{"compound": "SmCrO3", "space_group": "#167", "method": "DFT-PBE", "ρ [g/cm3]": 7.31, "decomposition energy (negative if stable) [meV atom⁻¹]": 28, "experiment": "SmCrO3 (perovskite, Pnma): density = 7.352 g/cm³ (from unit-cell volume)"}
{"compound": "CuP2O6", "space_group": "#122", "method": "DFT-r2SCAN", "ρ [g/cm3]": 3.01, "decomposition energy (negative if stable) [meV atom⁻¹]": 28, "E_coh per atom [eV/atom]": 5.02}
{"compound": "Hf6CoSn2", "space_group": "#189", "method": "DFT-r2SCAN", "ρ [g/cm3]": 12.28, "decomposition energy (negative if stable) [meV atom⁻¹]": -34, "E_coh per atom [eV/atom]": 5.87, "DOS at the Fermi level [per eV per atom]": 0.64}
{"compound": "TlAuS", "space_group": "Cmcm", "method": "vdW-DF-cx", "ρ [g/cm3]": 9.34}
{"compound": "ErCl3", "space_group": "#63", "method": "vdW-DF3-opt2", "ρ [g/cm3]": 4.96, "decomposition energy (negative if stable) [meV atom⁻¹]": -485, "experiment": "ErCl3 (C2/m): density = 3.77 g/cm³"}
{"compound": "B-type Sc2O3", "method": "DFT-r2SCAN", "ρ [g/cm3]": 4.14, "decomposition energy (negative if stable) [meV atom⁻¹]": 67, "experiment": "density = 4.163 g/cm³ (monoclinic)"}
{"compound": "Ni2Pd3Au2O8", "space_group": "#2", "method": "r2SCAN+U", "ρ [g/cm3]": 7.66}
{"compound": "PbHf2O6", "space_group": "P42/mnm", "method": "DFT-r2SCAN", "ρ [g/cm3]": 9.32, "decomposition energy (negative if stable) [meV atom⁻¹]": 52, "E_coh per atom [eV/atom]": 6.42}
{"compound": "BaSrIr2Sn2", "space_group": "#129", "method": "DFT-r2SCAN", "ρ [g/cm3]": 8.57, "E_coh per atom [eV/atom]": 4.62, "DOS at the Fermi level [per eV per atom]": 0.57}
{"compound": "Sr2Zn2SbAs3", "space_group": "#44", "method": "r2SCAN+rVV10", "ρ [g/cm3]": 5.70, "E_coh per atom [eV/atom]": 3.22, "DOS at the Fermi level [per eV per atom]": 0.023}
{"compound": "Ca4BiO(BO3)3", "space_group": "#8", "method": "DFT-r2SCAN", "ρ [g/cm3]": 4.06, "decomposition energy (negative if stable) [meV atom⁻¹]": 10, "E_coh per atom [eV/atom]": 6.06}
{"compound": "Li2NiSn", "space_group": "#216", "method": "DFT-r2SCAN", "ρ [g/cm3]": 5.53, "decomposition energy (negative if stable) [meV atom⁻¹]": 17, "E_coh per atom [eV/atom]": 3.09, "DOS at the Fermi level [per eV per atom]": 0.42}
{"compound": "RuBe2", "space_group": "#38", "system": "nonmagnetic calculation", "method": "DFT-r2SCAN", "ρ [g/cm3]": 6.63, "E_coh per atom [eV/atom]": 4.74, "DOS at the Fermi level [per eV per atom]": 0.424}
{"compound": "BaPbI", "space_group": "#129", "method": "r2SCAN+rVV10", "ρ [g/cm3]": 6.67, "decomposition energy (negative if stable) [meV atom⁻¹]": 97, "E_coh per atom [eV/atom]": 3.51, "DOS at the Fermi level [per eV per atom]": 0.46}
{"compound": "BaPd2Sn2", "space_group": "#129", "method": "DFT-r2SCAN", "ρ [g/cm3]": 7.95, "decomposition energy (negative if stable) [meV atom⁻¹]": -26, "E_coh per atom [eV/atom]": 4.10, "DOS at the Fermi level [per eV per atom]": 0.52}
{"compound": "CoTaO4", "space_group": "#12", "method": "r2SCAN+U", "ρ [g/cm3]": 7.16}